First-principles data

* SrSe4 (C2/c): PBEsol calculated Eg (direct) 0.534 eV